compound & symmetry & case & method & remark & result \\
\hline
Al2GeSe & I-42d & interstitial H, in the growth that favours it most & r2SCAN with HSE06 band edges & further charges may be stable & charge-state +1 formation energy (E$_F$ at the VB maximum) 0.54 eV; charge-state -1 formation energy (E$_F$ at the VB maximum) 2.52 eV \\
TcRb$_2$IBr$_5$ & I4mm, No. 107 & - & r2SCAN+rVV10 & - & bromine 4p occupation number per atom 5.4; band center ε_4p − E$_{VBM}$ of occupied Br states -1.94 eV \\
Rb6CuF12 & R-3 & - & DFT-r2SCAN & - & convex hull distance ΔE$_{hull}$ 58 meV atom⁻¹; cohesive energy 3.25 eV atom⁻¹; density ρ 3.41 g/cm³ \\
InPt$_3$Pd$_2$ & Fddd, No. 70 & - & DFT-r2SCAN & - & shear modulus G 60.6 GPa; Young's modulus (Y) 166 GPa; Poisson's ratio 0.37; density ρ 16 g/cm³; bulk modulus of elasticity 208 GPa; universal elastic anisotropy index 0.63 \\
InNi$_2$Er$_2$ & P4/mbm, No. 127 & - & DFT-r2SCAN & - & maximum ρλ over the transport axes 18.0 ×10⁻¹⁶ Ω m² \\
AgDySe$_2$ & R$\bar{3}$m, No. 166 & - & HISS & - & net magnetization 1.25 μB per atom \\
RbKMnSe2S & C2/m & - & r2SCAN+rVV10 & - & net magnetization 0.00 μB per atom \\
Al$_2$PdLi & Fm$\bar{3}$m, No. 225 & - & DFT-r2SCAN & - & high-frequency edge of the phonon DOS 467 cm⁻¹; average phonon frequency 260 cm⁻¹; Debye characteristic temperature from the first moment of the phonon spectrum 499 K; largest phonon DOS gap 130 cm⁻¹; zero-point energy correction 48.3 meV atom⁻¹; heat capacity per unit mass at constant volume and 298 K 0.514 J/(g K) \\
TaSr$_2$N$_3$ & C2/c, No. 15 & H$_\text{i}$ & r2SCAN with HSE06 band edges & - & E(1-/1+) - E$_{VBM}$ 2.25 eV; E$_{CBM}$ - E(1-/1+) 1.26 eV \\
a-Ba$_2$Ta$_2$O$_7$/GaN & - & - & DFT-r2SCAN & a learned potential made the glass & dielectric film density 6.06 g/cm³; insulator ε$_∞$ 3.25 \\
C2H5FeN2O3S & C2/c & - & r2SCAN+rVV10 & - & net magnetization 0.00 μB per atom \\
CuY$_3$Te$_2$ & C2/m, No. 12 & - & DFT-HSE06 & - & computed bandgap energy 0.00 eV \\